Simulation summary

When Ca$_{2}$Au$_{2}$O$_{5}$ (P4$_{2}$/m, no. 84) is calculated with GGA-PBE, the volume of the unit cell is 258.8 Å³ and the number of atoms in the cell is 18. When NiCoB2 (P21/m) is calculated with r²SCAN, the volume of the unit cell (8 atoms) is 62.06 Å³. When ilmenite-type MgGeO3 (R-3) is calculated with WC, the volume of the unit cell (hexagonal axes) is 300.7 Å³ and the number of formula units Z is 6. We ran r²SCAN on V$_{3}$Ru (Cmcm, no. 63) and found that its volume of the unit cell (Z = 4) is 210.5 Å³. When Ti$_{2}$Si$_{3}$C$_{3}$Sn$_{2}$ (R3m, no. 160) is calculated with DFT-LDA, the volume of the unit cell (hexagonal axes) is 448.2 Å³ and the number of formula units Z is 3. When Zr$_{3}$WO$_{8}$ (P1, no. 1) is calculated with r²SCAN, the volume of the unit cell (12 atoms) is 137.2 Å³ and the volume per atom is 11.43 Å³. We ran rSCAN on CaCo$_{2}$Si$_{2}$ (I4/mmm, no. 139) and found that its volume of the unit cell (10 atoms) is 147.5 Å³ and its volume per atom is 14.75 Å³. When Ba$_{2}$CuCoN$_{2}$ (P4$_{2}$/mnm, no. 136) is calculated with r²SCAN, the volume of the unit cell (12 atoms) is 231.1 Å³.